| Compound | Symmetry | Theory | r2SCAN phonon thermal conductivity in the a direction at 300 K from Boltzmann transport theory [W/(m K)] | κ_lat,b (300 K, BTE, r2SCAN) [W/(m K)] | Phonon thermal conductivity along the c axis at 300 K from r2SCAN Boltzmann transport calculations [W/(m K)] | Λ at κ_cum/κL = 0.5 (r2SCAN phonon BTE, 300 K) [nm] | r2SCAN-BTE orientationally averaged lattice thermal conductivity at 300 K in the isotopically pure limit [W/(m K)] | 4ph scattering rate Γ_4ph normalised by the total rate for heat-carrying modes at 300 K (BTE with r2SCAN force constants) [%] |
|---|---|---|---|---|---|---|---|---|
| rhombohedral ordered MgTe0.25Se0.75 | #160 | r²SCAN+rVV10 | 13.59 | 13.59 | 8.36 | 66.1 | 12.69 | 16.0 |
| Mg2CdZn2S5 | I-4m2 | r²SCAN+rVV10 | 10.67 | 10.67 | 6.20 | 77.6 | 9.49 | 12.8 |